Simulation summary

| Formula | Space group | Method | Result |
|---|---|---|---|
| scandium aluminum nitride Sc3Al2N5 | R-3m, No. 166 | PBE | volume of the unit cell (hexagonal axes) 309.2 Å³; number of formula units Z 3; volume per atom 10.31 Å³ |
| PdFe8 | I4/mmm | PBEsol | volume of the conventional unit cell 209.3 Å³; number of formula units Z 2 |
| InB3N4 | P-43m, No. 215 | PBEsol | unit cell volume (8 atoms) 63.72 Å³; volume per atom 7.965 Å³ |
| LiAs3O8 | C2/m | AM05 | unit-cell volume (24 atoms) 285.7 Å³ |